Simulation summary

HfTiFe₄ in F4̄3m, u: 6.7, j: 0.87, double counting: fixed, bands: r2scan, kelvin: 600 by r2SCAN+DMFT at 600 K with U = 6.7 eV, J = 0.87 eV and a fixed double counting => smaller of the magnetic-ion shares of the valence and conduction band edge states in DMFT, taken as 0 when no gap exists or a wide band sets it 0.00 %
distrontium rhodate in I4/mmm by r2SCAN+DMFT at 600 K => smaller of the magnetic-ion shares of the valence and conduction band edge states in DMFT, taken as 0 when no gap exists or a wide band sets it 0.00 %
CrRu3Si3 in Pnma, double counting: fixed, bands: pbesol, kelvin: 600 by PBEsol+DMFT at 600 K with a fixed double counting => smaller of the magnetic-ion shares of the valence and conduction band edge states in DMFT, taken as 0 when no gap exists or a wide band sets it 0.00 %
LiFe₃PdAl₅ in R3m, double counting: fixed, kelvin: 600 by PBEsol+DMFT at 600 K with a fixed double counting => smaller of the magnetic-ion shares of the valence and conduction band edge states in DMFT, taken as 0 when no gap exists or a wide band sets it 0.00 %
Mo6Ni6C in Fd-3m by r2SCAN+DMFT at 600 K with a fixed double counting => smaller of the magnetic-ion shares of the valence and conduction band edge states in DMFT, taken as 0 when no gap exists or a wide band sets it 0.00 %
TbCoIn₂ in Pmma, double counting: fixed, bands: pbesol, kelvin: 600 by PBEsol+DMFT at 600 K with a fixed double counting (remark: 4f levels left out) => smaller of the magnetic-ion shares of the valence and conduction band edge states in DMFT, taken as 0 when no gap exists or a wide band sets it 0.00 %
Sr₂CoN₂ in I4/mmm by PBEsol+DMFT at 600 K with a fixed double counting => smaller of the magnetic-ion shares of the valence and conduction band edge states in DMFT, taken as 0 when no gap exists or a wide band sets it 24 %
La₆MnTe₂ in P6̄2m, double counting: fixed, bands: r2scan, kelvin: 600 by r2SCAN+DMFT at 600 K with a fixed double counting => smaller of the magnetic-ion shares of the valence and conduction band edge states in DMFT, taken as 0 when no gap exists or a wide band sets it 0.00 %
Co3Ge in Immm, double counting: fixed, bands: r2scan, kelvin: 600 by r2SCAN+DMFT at 600 K with a fixed double counting => smaller of the magnetic-ion shares of the valence and conduction band edge states in DMFT, taken as 0 when no gap exists or a wide band sets it 0.00 %